- haidingerite (CaHAsO4·H2O), vacancy on the H sublattice (VH), position 8d, fractional coordinates 0.19, 0.24, 0.31, growth limit with the lowest E_form for this defect: r2SCAN+rVV10 with HSE06 band edges formation energy in the +1 charge state with the Fermi level at the valence band maximum 0.44 eV, formation energy in the 0 charge state with the Fermi level at the valence band maximum 2.04 eV, formation energy in the -1 charge state with the Fermi level at the valence band maximum 4.12 eV
- Al3CrSc2 (space group P63/mmc, hexagonal): DFT-r2SCAN average QTAIM atomic volume of Sc 12.8 Å³, average QTAIM atomic volume of Cr 20.5 Å³, average QTAIM atomic volume of Al 20.6 Å³
- AgLaOSe (space group P4/nmm, tetragonal), +2% strain along [001], no Poisson relaxation: DFT-PBEsol (remark: doubtful) static εr 24
- barium azide (Ba(N3)2) (space group P21/m, monoclinic), S atom occupying a N lattice site (SN), defect on 2e at 0.78, 0.25, 0.58, at the chemical potentials of the phases the host would decompose to: r2SCAN with HSE06 band edges (remark: further charges may be stable) formation energy in the +1 charge state with the Fermi level at the valence band maximum 1.51 eV, formation energy in the 0 charge state with the Fermi level at the valence band maximum 3.59 eV, formation energy in the -1 charge state with the Fermi level at the valence band maximum 6.31 eV
- Ca2ScO3 (space group Immm): DFT-r2SCAN interband part of Im ε(ω) at a photon energy of 0.5 eV 7.6, interband part of Im ε(ω) at a photon energy of 0.75 eV 1.8, interband part of Im ε(ω) at a photon energy of 1 eV 0.49, interband part of Im ε(ω) at a photon energy of 1.25 eV 0.78, interband part of Im ε(ω) at a photon energy of 1.5 eV 0.67, interband part of Im ε(ω) at a photon energy of 2 eV 0.97
- BeGeN2 (space group R3m, rhombohedral): r2SCAN+rVV10 density 4.87 g cm⁻³, energy of cohesion 5.04 eV/atom
- film of CaIr on a-Al2O3: DFT-r2SCAN (remark: a learned potential made the glass) work function Φ of the detached electrode 2.653 eV, work per unit area to separate the interface without relaxation 2.095 J/m2
- magnesium bromide (MgBr2) (space group P63mc, hexagonal): rev-vdW-DF2 lowest zone-center optical phonon frequency (negative if imaginary) 19.38 1/cm, average lattice thermal conductivity at 300 K 3.891 W m-1 K-1, phonon thermal conductivity perpendicular to the c-axis at 300 K 5.486 W m-1 K-1, lattice thermal conductivity κL along c at 300 K 0.700 W m-1 K-1, orientation-averaged phonon thermal conductivity at 300 K for isotopically pure material 3.924 W m-1 K-1
- silicon (Si), substitutional As impurity neighboring a substitutional S impurity (AsSi–SSi): DFT-r2SCAN (+1/0) defect level above the top of the valence band 0.71 eV
- CdSe (110) [F-43m]/CuAlO2 (01-12) [R-3m] stack: r2SCAN+rVV10 with HSE06 band edges valence band discontinuity ΔEv (positive if higher in the film) 0.34 eV, conduction band discontinuity ΔEc (positive if higher in the film) -1.77 eV
- lithium indium telluride (LiInTe2) (space group Pna21, orthorhombic): r2SCAN+rVV10 static εr 9 [experiment: LiInTe2 (tetragonal, I-42d): static permittivity = 7.9]
- Ag3Cl8Sb (space group C222, orthorhombic), 121Sb Mössbauer parameters: r2SCAN+rVV10 Sb Mössbauer shift δ (w.r.t. InSb) 3.89 mm/s, Sb Mössbauer quadrupole coupling constant e²qQ 2.48 mm/s, zz component of the Sb electric-field-gradient tensor in its principal axis system -5.66 ×10²¹ V/m², electric field gradient asymmetry η at the antimony nucleus 0.05
- AgAuGa2Se4 (space group I-4, tetragonal): HSE12+SOC calculated largest energy gap near the Fermi level 1.054 eV, calculated HOMO-LUMO gap 1.054 eV
- AuCuSe4 (space group P21/m, monoclinic), vacancy on the Se sublattice (VSe), at (0.57, 0.25, 0.63), Wyckoff 2e, for the growth condition that minimizes the defect's E_f: r2SCAN with HSE06 band edges defect formation energy at mid-gap 1.32 eV
- Cl5NSr4 (space group C2/m, monoclinic): r2SCAN+rVV10 calculated minimum vertical gap between the valence and conduction bands 2.60 eV
- GeMnTb (space group Pnma, orthorhombic): DFT-r2SCAN bulk modulus 82 GPa
- Au4BaCaSn2 (space group R-3m, rhombohedral): DFT-r2SCAN unscreened free-electron (Drude) plasma energy 4.04 eV, minimum Drude plasma frequency over polarization directions 2.88 eV, energy of the lowest-lying plasmon 11.32 eV, localized surface plasmon resonance quality factor −ε1/ε2 at 633 nm 0.84, solar absorptance of an opaque sample 32 %, luminous transmittance T_lum for a 10 nm thin film 32 %
- La2SiO4Se (space group Pbcm), electrons: r2SCAN + spin-orbit coupling (remark: The electrons are so heavy that they may hop rather than move in bands, which the calculation assumes) maximum S²σ/τ at 300 K 2.6 ×10¹⁰ W/(m K² s), maximum S²σ/τ at 600 K 2.5 ×10¹⁰ W/(m K² s), maximum S²σ/τ at 900 K 2.0 ×10¹⁰ W/(m K² s)
- Ba2Ga5Ru2 (space group P4/mmm, tetragonal): DFT-r2SCAN average interband ε₂ between 800 and 2500 nm 4.3
- NbPdRh2 (space group P4/mmm, tetragonal): DFT-r2SCAN average interband ε₂ between 800 and 2500 nm 36
- Mn5Pt7 (space group Pmmm, orthorhombic), (010)-oriented surface: DFT-r2SCAN specific surface energy 2.0 J/m2
- PbSe2Sn3Te2 (space group Cmmm, orthorhombic): DFT-PBEsol formation energy from the elements -0.4 eV/atom
- Ir2LiSm2 (space group Immm, orthorhombic): DFT-r2SCAN density 11.11 g cm⁻³, ΔE vs. competing phases -23 meV per atom, Fermi-level density of states 0.41 per eV per atom
- GeTa5 (space group Cmmm, orthorhombic): DFT-r2SCAN G-modulus 64.4 GPa, elastic modulus 175 GPa, Poisson's ratio ν 0.36, density 15.5 g cm⁻³, bulk modulus B 201 GPa, universal elastic anisotropy (AU) 2.2